Calculated properties

Task: estimate the DFT-r2SCAN result for the (111) face of Fe$_8$Co$_2$Ga (C2/m).
Answer: surface energy 2.47 J/m²

Q: What does DFT-r2SCAN give for the (011) surface of Ba2Zn2ClF7 (P21/m)?
A: The surface energy is 0.52 J/m².

Task: estimate the DFT-r2SCAN result for the (10$\bar{1}$4) face of Mg$_{17}$Zn$_9$NiO$_{27}$ (R3m).
Answer: surface energy 1.76 J/m²

Task: estimate the DFT-r2SCAN result for the (110) face of CuZn$_2$GaSe$_4$ (I$\bar{4}$) (remark: may be polar).
Answer: surface energy 0.51 J/m²

Q: What does r2SCAN+rVV10 give for the (110) surface of Hf4ZrCo5 (P4/mmm) (8.8 Å film) (remark: doubtful: it includes the strain energy of another functional's geometry)?
A: The surface energy is 2.42 J/m².

Q: What does DFT-PBEsol give for the (010) face of Y$_2$S$_2$Se (Immm) (slab thickness = 10.7 Å)?
A: The surface energy is 0.47 J/m².

Task: estimate the DFT-r2SCAN result for the (101) face of OsIrGeP$_3$ (Pm).
Answer: surface energy 1.85 J/m²

Task: estimate the DFT-r2SCAN result for the (110) face of trivanadium tetrasulfide (C2/m) (S termination above V, S, V, S and V).
Answer: surface energy 0.95 J/m²

Q: What does DFT-r2SCAN give for the (100) face of Ba$_9$La$_2$Ti$_{12}$O$_{36}$ (Cm) (remark: may be polar)?
A: The surface energy is 1.09 J/m².

Task: estimate the DFT-r2SCAN result for the (102) face of Mg$_4$Ga$_8$TiSn$_3$N$_{16}$ (I$\bar{4}$m2) (remark: may be polar).
Answer: surface energy 2.33 J/m²

Task: estimate the DFT-r2SCAN result for the (101) surface of BiGa2S4 (P4/nnc).
Answer: surface energy 0.38 J/m²

Task: estimate the r2SCAN+rVV10 result for the (0001) face of Y$_2$Hf$_2$N$_3$ (R$\bar{3}$m).
Answer: surface energy 1.97 J/m²

Task: estimate the DFT-r2SCAN result for the (110) face of Sr$_2$Cu$_2$Ga (Immm).
Answer: surface energy 0.60 J/m²

Task: estimate the DFT-r2SCAN result for the (100) face of Mn$_3$Pd$_7$ (C2/m).
Answer: surface energy 1.70 J/m²

Task: estimate the DFT-PBEsol result for the (112) face of PaSn$_4$ (I4/m).
Answer: surface energy 0.90 J/m²

Task: estimate the DFT-r2SCAN result for the (101) face of Ta$_4$N$_5$ (I4/m) (N termination above Ta).
Answer: surface energy 2.14 J/m²

Task: estimate the DFT-r2SCAN result for the (010) surface of NaScTiO4 (Pmc21).
Answer: surface energy 0.94 J/m²

Q: What does DFT-r2SCAN give for the (0001) face of Ni$_2$In$_3$ (P$\bar{3}$m1) (In termination above Ni)?
A: The surface energy is 1.21 J/m².

Task: estimate the r2SCAN+rVV10 result for the (001) face of CuGa$_3$As$_2$Se$_2$ (P$\bar{4}$m2) (remark: may be polar).
Answer: surface energy 1.20 J/m²

Q: What does DFT-r2SCAN give for the (151) face of Ta$_3$WRu (Cmcm)?
A: The surface energy is 3.01 J/m².

Q: What does DFT-r2SCAN give for the (10$\bar{1}$) face of BeGeSbP (Cc) (remark: may be polar)?
A: The surface energy is 0.83 J/m².

Task: estimate the r2SCAN+rVV10 result for the (10$\bar{1}$) face of In$_3$Se$_2$S$_2$ (C2/m).
Answer: surface energy 0.42 J/m²

Q: What does DFT-HSE06 give for the (010) face of scandium sesquiselenide (P2$_1$/m) (slab thickness = 5.7 Å)?
A: The surface energy is 0.78 J/m².

Q: What does DFT-r2SCAN give for the (100) surface of Y3Au4Ga7 (Immm)?
A: The surface energy is 1.09 J/m².

Q: What does DFT-r2SCAN give for the (021) face of Y$_3$CoO$_6$ (Cmc2$_1$)?
A: The surface energy is 1.22 J/m².

Task: estimate the DFT-r2SCAN result for the (131) face of ZrTi$_5$N$_6$ (C2/m).
Answer: surface energy 1.47 J/m²

Q: What does DFT-r2SCAN give for the (10$\bar{1}$0) face of LaZn$_2$PN$_4$ (P3$_1$21)?
A: The surface energy is 1.57 J/m².

Task: estimate the r2SCAN+rVV10 result for the (100) face of Pb$_3$P$_2$S$_8$ (P2$_1$3) (S (out of 3 S) termination above S, Pb, 2 S (out of 3 S) and P).
Answer: surface energy 0.34 J/m²

Q: What does PET-OMat-S (machine-learned potential) give for the (110) face of NaAlSe$_2$ (I$\bar{4}$2d) (slab thickness = 9.4 Å)?
A: The surface energy is 0.38 J/m².

Q: What does DFT-r2SCAN give for the (001) face of CsVO$_2$(SeO$_3$) (P2$_1$) (O termination above Se and Cs)?
A: The surface energy is 0.29 J/m².

Q: What does DFT-r2SCAN give for the (0001) face of freboldite (cobalt monoselenide) (half a layer of Se termination above Co)?
A: The surface energy is 0.75 J/m².

Task: estimate the DFT-PBEsol result for the (101) surface of Mg4AgGa5 (P4/mmm) (11.9 Å film) (remark: doubtful: the cells may differ in a second way, such as a distortion that only some of them made, so their differences needn't come from the stated change).
Answer: surface energy 0.82 J/m²